{"formula": "TiCu on Ga2AsSb(001)", "xc": "r²SCAN with HSE06 band edges", "remark": "this method failed its lab check", "n-type SBH [eV]": 0.03, "p-type SBH [eV]": 0.39}
{"formula": "film of TaPt2 on AlGaSb2 (001)", "xc": "r²SCAN with HSE06 band edges", "remark": "this method failed its lab check", "n-type SBH [eV]": 0.51, "p-type SBH [eV]": 0.33}
{"formula": "VS2 contact to single-layer MoS2", "xc": "r²SCAN+rVV10 with HSE06 band edges", "remark": "this method failed a lab check: a barrier's change between two contacts, against spectra", "n-type SBH [eV]": 1.319, "p-type SBH [eV]": 0.759}
{"formula": "amorphous Y0.8Si0.2O1.6/single-layer WS2 stack", "xc": "r²SCAN with hybrid band edges", "remark": "a learned potential made the glass; this method failed its lab check", "conduction band offset Ec(Y0.8Si0.2O1.6) − Ec(WS2) [eV]": 3.107, "valence band offset Ev(WS2) − Ev(Y0.8Si0.2O1.6) [eV]": 1.074}
{"formula": "amorphous Lu0.8Si0.2O1.6/4H-SiC stack", "xc": "r²SCAN with hybrid band edges", "remark": "a learned potential made the glass; this method failed a lab check: barrier for electrons", "conduction band offset Ec(Lu0.8Si0.2O1.6) − Ec(4H-SiC) [eV]": 0.593}
{"formula": "film of Sb on GaN (000-1)", "xc": "r²SCAN with HSE06 band edges", "remark": "this method failed its lab check", "n-type SBH [eV]": 0.70, "p-type SBH [eV]": 2.46}
{"formula": "NbAu2 (11-20) [P6/mmm] on top of BaHfN2 (001) [P4/nmm]", "xc": "r²SCAN+rVV10 with HSE06 band edges", "remark": "this method failed a lab check: a barrier's change between two metals on one substrate", "n-type SBH [eV]": 0.46, "p-type SBH [eV]": 1.68}
{"formula": "ZrNi2Ga on SiGe(110)", "xc": "r²SCAN with HSE06 band edges", "remark": "this method failed its lab check", "n-type SBH [eV]": 0.56, "p-type SBH [eV]": 0.47}
{"formula": "film of LaB6 on β-Ga2O3 (001)", "xc": "r²SCAN with HSE06 band edges", "remark": "this method failed its lab check", "n-type SBH [eV]": -0.13, "p-type SBH [eV]": 4.31}
{"formula": "Pm-3m ScAl3(100) on I-42m Cu2ZnSiTe4(001)", "xc": "r²SCAN+rVV10 with HSE06 band edges", "remark": "this method failed a lab check: a barrier's change between two metals on one substrate", "n-type SBH [eV]": 0.16, "p-type SBH [eV]": 0.72}
{"formula": "film of CuTe on AlGaN2 (0001)", "xc": "r²SCAN with HSE06 band edges", "remark": "this method failed its lab check", "n-type SBH [eV]": 1.17, "p-type SBH [eV]": 3.02}
{"formula": "film of MoSi2 on H-terminated diamond (110)", "xc": "r²SCAN with HSE06 band edges", "remark": "this method failed its lab check", "n-type SBH [eV]": 4.90, "p-type SBH [eV]": 0.39}
{"formula": "V3B2 (110) [P4/mbm] on top of Lu2O3 (110) [Ia-3]", "xc": "r²SCAN+rVV10 with HSE06 band edges", "remark": "this method failed a lab check: a barrier's change between two metals on one substrate", "n-type SBH [eV]": 1.33, "p-type SBH [eV]": 4.39}
{"formula": "C in place of Si at the interface of Er3Si5(11-21) on Si(001)", "case": "1.69×10¹⁴ per cm²", "xc": "HSE06", "remark": "another sort of site lies lower; a nearly equal site gives another shift; an idealized interface; the same calculation in r2SCAN failed its lab check", "electron SBH [eV]": 0.64, "ΦBp [eV]": 0.51}
{"formula": "P63/mmc Tb(0001) on P3m1 CuScS2(11-20)", "xc": "r²SCAN+rVV10 with HSE06 band edges", "remark": "this method failed a lab check: a barrier's change between two metals on one substrate; 4f levels left out", "n-type SBH [eV]": 0.37, "p-type SBH [eV]": 1.48}
{"formula": "LaSn3 on c-BN(110)", "xc": "r²SCAN with HSE06 band edges", "remark": "this method failed its lab check", "n-type SBH [eV]": 2.25, "p-type SBH [eV]": 3.53}
{"formula": "Ag (110) [Fm-3m] on top of LiC (112) [Immm], fit 4", "xc": "r²SCAN+rVV10 with HSE06 band edges", "remark": "this method failed a lab check: a barrier's change between two metals on one substrate", "n-type SBH [eV]": 0.801, "p-type SBH [eV]": 3.84}
{"formula": "amorphous Lu0.9La0.1O1.5/GaN stack", "xc": "r²SCAN with hybrid band edges", "remark": "a learned potential made the glass; this method failed a lab check: barrier for electrons", "conduction band offset Ec(Lu0.9La0.1O1.5) − Ec(GaN) [eV]": 1.29}
{"formula": "YNi2 (111) [Fd-3m] on top of Zn2SiO4 (21-31) [R-3]", "xc": "r²SCAN+rVV10 with HSE06 band edges", "remark": "this method failed a lab check: a barrier's change between two metals on one substrate", "n-type SBH [eV]": 0.79, "p-type SBH [eV]": 4.06}
{"formula": "Nb3S4 (10-10) [P63/m] on top of CuI (110) [F-43m]", "xc": "r²SCAN+rVV10 with HSE06 band edges", "remark": "this method failed a lab check: a barrier's change between two metals on one substrate", "n-type SBH [eV]": 1.19, "p-type SBH [eV]": 1.36}
{"formula": "film of V3Sn on diamond (110)", "xc": "r²SCAN with HSE06 band edges", "remark": "this method failed its lab check", "n-type SBH [eV]": 4.40, "p-type SBH [eV]": 0.89}